Fe6Ge4Mg (R-3m, no. 166) / PBE / cell volume V (hexagonal axes): 437.2 Å³ / number of atoms in the cell: 33
Hg4CdS5 (I-4m2) / PBEsol / unit cell volume: 507.8 Å³ / number of atoms in the cell: 20 / volume per atom: 25.39 Å³
mercury(II) hexafluorosilicate (R-3, no. 148) / HSE03 / unit-cell volume (hexagonal axes): 325.0 Å³ / number of formula units Z: 3
Bi2KLi2Rb3 (Pm, no. 6) / r²SCAN / unit-cell volume: 324.3 Å³ / number of formula units Z: 1 / volume per atom: 40.53 Å³
NiRu2 (P-3m1, no. 164) / AM05 / unit cell volume: 37.56 Å³ / number of formula units Z: 1
AlLiSe4Zn2 (I-4, no. 82) / r2SCAN+D3(BJ) / unit cell volume: 356.4 Å³ / number of atoms in the cell: 16
GeNTi2 (P63/mmc, no. 194) / HSE03+SOC / conventional cell volume: 100.7 Å³ / number of formula units Z: 2
BrCuO2Sr2 (R-3m, no. 166) / PBEsol / unit cell volume (hexagonal axes, 18 atoms): 393.0 Å³